{"formula": "TaTiNi2", "sg": "P4/mmm, #123", "xc": "PET-OMat-S (machine-learned potential)", "lowest q = 0 optical phonon frequency ν_opt (minus sign if imaginary) [cm⁻¹]": -107.8}
{"formula": "YVOSe2", "sg": "C2/m, #12", "case": "at 10 GPa", "xc": "r2SCAN meta-GGA", "lowest q = 0 optical phonon frequency ν_opt (minus sign if imaginary) [cm⁻¹]": 93.26}
{"formula": "MgCdInBi", "sg": "Pmmm", "case": "-2.4% uniaxial strain along [001], other dimensions held", "xc": "r2SCAN meta-GGA", "lowest q = 0 optical phonon frequency ν_opt (minus sign if imaginary) [cm⁻¹]": -33.20}
{"formula": "Ta2TiWSi4", "sg": "Pmm2", "xc": "PET-OMAD-S (machine-learned potential)", "lowest q = 0 optical phonon frequency ν_opt (minus sign if imaginary) [cm⁻¹]": 83.52}
{"formula": "ordered Al0.25In0.75N", "sg": "P-43m, #215", "xc": "MACE-MPA-0 (machine-learned potential)", "lowest q = 0 optical phonon frequency ν_opt (minus sign if imaginary) [cm⁻¹]": 115.2}
{"formula": "ordered Ga0.4Al0.6As", "sg": "Cm, #8", "case": "-2.4% uniaxial strain along [100], other dimensions held", "xc": "r2SCAN meta-GGA", "lowest q = 0 optical phonon frequency ν_opt (minus sign if imaginary) [cm⁻¹]": 75.03}
{"formula": "BaRh2As2", "sg": "I4/mmm", "case": "on the lattice of BaRh2P2", "xc": "SevenNet-l3i5 (machine-learned potential)", "lowest q = 0 optical phonon frequency ν_opt (minus sign if imaginary) [cm⁻¹]": 88.48}
{"formula": "Y2Mn3OsSi4", "sg": "P-4m2", "xc": "DFT (PBEsol)", "lowest q = 0 optical phonon frequency ν_opt (minus sign if imaginary) [cm⁻¹]": 104.0}
{"formula": "CrB-type YGe", "sg": "Cmcm, #63", "case": "-3.6% uniaxial strain along [100], other dimensions held", "xc": "PET-OMat-S (machine-learned potential)", "lowest q = 0 optical phonon frequency ν_opt (minus sign if imaginary) [cm⁻¹]": 102.4}
{"formula": "InGa4P3As2", "sg": "I-4m2, #119", "xc": "GFN1-xTB (tight binding)", "lowest q = 0 optical phonon frequency ν_opt (minus sign if imaginary) [cm⁻¹]": 33.11}
{"formula": "GaB3Sb2As2", "sg": "Cm", "xc": "PET-OMAD-S (machine-learned potential)", "lowest q = 0 optical phonon frequency ν_opt (minus sign if imaginary) [cm⁻¹]": 68.36}
{"formula": "C49 ZrSi2", "case": "+3% uniaxial strain along [100]", "xc": "r2SCAN meta-GGA", "lowest q = 0 optical phonon frequency ν_opt (minus sign if imaginary) [cm⁻¹]": 144.6}